Computed values

V₂C(110)/Rb₂PtCl₆(110) contact / r²SCAN+rVV10 with HSE06 band edges (remark: this method failed a lab check: a barrier's change between two metals on one substrate) / φBn: 0.37 eV / φBp: 2.64 eV
SrGa₄(112)/CuCrO₂(11̄02) contact / r²SCAN+rVV10 with HSE06 band edges (remark: this method failed a lab check: a barrier's change between two metals on one substrate) / φBn: 1.91 eV / φBp: 1.35 eV
Ta(110)/ZnAl₂Se₄(100) contact / r²SCAN+rVV10 with HSE06 band edges (remark: this method failed a lab check: a barrier's change between two metals on one substrate) / φBn: 1.67 eV / φBp: 1.56 eV
Ti₃AlC(110)/SrMg₂N₂(101̄1) contact / r²SCAN+rVV10 with HSE06 band edges (remark: this method failed a lab check: a barrier's change between two metals on one substrate) / φBn: 0.88 eV / φBp: 2.07 eV
Rh(001) coating on BeO(112̄0) / r²SCAN+rVV10 with HSE06 band edges / φBn: 5.48 eV
monolayer WSi2N4 on Ti(10-10) / r²SCAN+rVV10 with HSE06 band edges (remark: the sheet didn't stay whole; this method failed a lab check: a barrier's change between two contacts, against spectra) / φBn: 0.231 eV / φBp: 2.463 eV
PtSi on Si(110), with segregated Pd / r²SCAN with HSE06 band edges (remark: this method failed its lab check) / φBn: 0.74 eV / φBp: 0.38 eV
Nb₄N₅(100)/InN(0001)B contact, lattice match 2 / r²SCAN+rVV10 with HSE06 band edges (remark: this method failed a lab check: a barrier's change between two metals on one substrate) / φBn: -0.856 eV / φBp: 1.54 eV